{"compound": "Ta4Nb3Pt", "space_group": "P4/mmm, #123", "method": "r2SCAN", "electronic DOS at the Fermi energy [per eV per atom]": 0.62}
{"compound": "ordered Rb0.5Li0.5Br0.5Cl0.5", "space_group": "Cmcm, #63", "method": "r2SCAN+rVV10", "enthalpy of formation [eV/atom]": -2.05}
{"compound": "Sb3SeS3", "space_group": "P-1, #2", "method": "r2SCAN+rVV10", "plasma energy ħω_p [eV]": 2.52, "rms electron group velocity at EF [×10⁵ m/s]": 6.51, "product of electrical resistivity ρ and carrier mean free path λ [×10⁻¹⁶ Ω m²]": 54.0, "smallest principal plasma frequency [eV]": 0.77, "largest intraband plasma frequency [eV]": 4.15, "electrical resistivity times electron mean free path (ρ·λ) for transport along the best axis [×10⁻¹⁶ Ω m²]": 21.5}
{"compound": "CsYMnBr6", "space_group": "P312, #149", "system": "(11-20) facet, 7.0 Å film", "method": "HSE06", "γ_surf [J m⁻²]": 0.10}
{"compound": "ordered K0.5Na1.5ZrSe3", "space_group": "C2/m, #12", "method": "r2SCAN+rVV10 shifted to the HSE06 gap", "long-wavelength refractive index": 2.56, "electronic dielectric constant": 6.53, "refractive index at a wavelength of 589 nm": 2.91, "long-wavelength birefringence": 0.139, "birefringence at 589 nm": 0.248, "direct absorption edge (α = 1 μm⁻¹) [eV]": 2.55}
{"compound": "YAu2In2", "space_group": "Pmmn, #59", "method": "r2SCAN", "absorptive part of the interband relative permittivity at 3 eV": 12, "absorptive part of the interband relative permittivity at 5 eV": 4.5}
{"compound": "CoIr3", "space_group": "Pmm2", "method": "r2SCAN", "absorptive part of the interband relative permittivity at 3 eV": 23, "absorptive part of the interband relative permittivity at 5 eV": 8.9}
{"compound": "LiBrO4·H2O", "space_group": "C2/c, #15", "method": "r2SCAN", "bulk modulus divided by modulus of rigidity": 1.61, "longitudinal acoustic velocity [km s⁻¹]": 4.21, "vt [km s⁻¹]": 2.46, "average speed of sound [km s⁻¹]": 2.72, "θD [K]": 366, "κ_min [W/(m K)]": 1.0}
{"compound": "ordered Mg0.8Hg0.2S0.4Se0.6", "space_group": "R3m, #160", "method": "r2SCAN", "cell volume per atom [Å³ per atom]": 25.4}
{"compound": "LiScTi2O6", "space_group": "R3, #146", "method": "r2SCAN", "cell volume per atom [Å³ per atom]": 10.5}
{"compound": "Ac2SnS5", "space_group": "Pbam", "method": "r2SCAN", "occupation n_6d per Ac atom": 1.8, "occupation n_5f per Ac atom": 0.4, "occupied Ac 5f band centre relative to the VBM [eV]": -2.59, "occupation n_5s per Sn atom": 1.2, "occupied Sn 5s band centre relative to the VBM [eV]": -7.84, "occupation n_5p per Sn atom": 1.9}
{"compound": "Au7Zn2Ga2", "space_group": "Imm2, #44", "method": "r2SCAN", "occupation n_4p per Ga atom": 2.6, "mean energy of the filled gallium 4p states measured from the Fermi level [eV]": -4.29}
{"compound": "zinc-blende BeSe", "space_group": "F-43m", "system": "-3% biaxial strain in the (111) plane, other dimensions held", "expt.": "unstrained BeSe (zincblende, F-43m): smallest direct gap 5.5 eV (direct gap at zone centre)", "method": "HSE06", "calculated smallest direct gap [eV]": 5.454, "directionally averaged hole effective mass (harmonic mean) [m₀]": 0.342, "E_strained − E_unstrained [meV per atom]": 21.92, "mean in-plane stress σ∥ (positive = tensile) [GPa]": -7.207}
{"compound": "Pb3CdSSe3", "space_group": "P1, #1", "method": "r2SCAN", "calculated widest band gap in the vicinity of the Fermi level [eV]": 1.069, "calculated HOMO-LUMO energy gap ΔEHL [eV]": 1.069}
{"compound": "Pd5CuGe", "space_group": "C2/c", "method": "r2SCAN", "copper electric field gradient (Vzz) [×10²¹ V/m²]": -0.56, "copper electric field gradient (EFG) asymmetry parameter": 0.61, "magnitude of e²qQ/h at the Cu site [MHz]": 3.00, "max. NQR freq. (Cu) [MHz]": 1.59, "germanium electric field gradient (Vzz) [×10²¹ V/m²]": 7.02, "germanium electric field gradient (EFG) asymmetry parameter": 0.67}
{"compound": "CuGe3SbTe", "space_group": "P3m1, #156", "method": "r2SCAN+rVV10", "volumetric mass density [g/cm^3]": 5.78, "signed distance to the hull of all other phases (positive above) [meV per atom]": 43, "atomisation energy per atom [eV/atom]": 3.60, "density of states at the Fermi level [per eV per atom]": 0.16}